Computed values

DFT-r2SCAN gives HoRhIn in P-62m, No. 189 a bulk modulus B of 110 GPa. DFT-r2SCAN gives RuIr in Pmma, No. 51 an unscreened Drude ħω_p of 8.36 eV, an unscreened plasma energy (minimum over polarisation directions) of 8.05 eV, a solar absorptance of an opaque sample of 28 %, a light transmittance τ<sub>v</sub> of a 10 nm layer of 8 %, a hyperbolic spectral bandwidth Δ(ħω) of 0.00 eV and a mean imaginary dielectric constant ε₂ due to interband transitions at wavelengths of 800 to 2500 nm of 43. DFT-r2SCAN gives RhTaO<sub>4</sub> in Cmmm, No. 65 a shear modulus of 86 GPa and a Young's modulus of elasticity of 233 GPa. DFT-HSE06 predicts that the Sc<sub>Sr</sub> defect in SrSc<sub>2</sub>(SeO<sub>3</sub>)<sub>4</sub> in P-1, No. 2 has a trap level E<sub>t</sub> − E<sub>v</sub> (+1/-1) of 3.26 eV and a trap depth E<sub>c</sub> − E<sub>t</sub> (+1/-1) of 2.37 eV. DFT-r2SCAN gives MgCoRuSn in F-43m, No. 216 an asymptotic Curie temperature of -377 K and an energy width of the spin-wave spectrum of 380 meV. HSE06+SOC gives n-type carriers in LiScS<sub>2</sub> in R-3m, No. 166 an absolute Seebeck coefficient S(T = 900 K) at doping level N = 1e+18 cm⁻³ of -686 uV/K, an absolute Seebeck coefficient S(T = 900 K) at doping level N = 1e+19 cm⁻³ of -488 uV/K, an absolute Seebeck coefficient S(T = 900 K) at doping level N = 1e+20 cm⁻³ of -293 uV/K and an absolute Seebeck coefficient S(T = 900 K) at doping level N = 1e+21 cm⁻³ of -123 uV/K. r²SCAN+rVV10 shifted to the HSE06 gap gives K<sub>3</sub>Nd(C<sub>2</sub>O<sub>4</sub>)<sub>3</sub>·3H<sub>2</sub>O in P-1, No. 2 (remark: 4f levels left out) a direct-transition absorption onset at α = 1 × 10⁴ cm⁻¹ of 5.25 eV, a calculated onset–gap separation (E<sub>onset</sub> − E<sub>gap</sub>) of 0.32 eV, a direct-transition absorption onset at α = 10 × 10⁴ cm⁻¹ of 6.37 eV, an α at 589 nm (direct transitions only) of 0.00 per μm and a photovoltaic efficiency limit of a 0.5 μm film from direct optical transitions of 0.0 %. DFT-r2SCAN gives the (010) surface of Ba2CdAs2 in Cmc21 a γ<sub>surf</sub> of 0.6 J/m^2. DFT-r2SCAN predicts that a (1-10) slab of AuSc<sub>3</sub>O<sub>6</sub> in P-1, No. 2 (half a layer of O termination above O, from the bulk band edges) has a surface ionization potential of 7.2 eV. DFT-r2SCAN gives K<sub>2</sub>Ga<sub>3</sub> in I4/mmm, No. 139 a theoretical density of 3.50 g/cc, an E<sub>compound</sub> − E<sub>competing</sub> phases of -23 meV per atom and a cohesive energy of 2.28 eV per atom. DFT-r2SCAN predicts that Ga4Ru3O12 in P21/c has a magnetic moment of 0.0 Bohr magnetons per atom. DFT-r2SCAN predicts that Ti3ON in R3c has an atomic volume of 11 Å^3/atom.